Computed values

Calculations on the lanthanum 3d core state in LaAu4Si2 [Cmmm, orthorhombic] (reference: fcc lanthanum, in space group 225) with r²SCAN yield an initial-state term of the binding energy shift ΔEB of 0.05 eV. With r²SCAN, we obtain for the copper 2p core state in CuO [P42/mmc, tetragonal] (reference: copper, in space group 225) (remark: Divalent Cu's line probably comes out about 2 eV too low, so even the shift's sign may be wrong) an initial-state term of the binding energy shift ΔEB of 0.32 eV.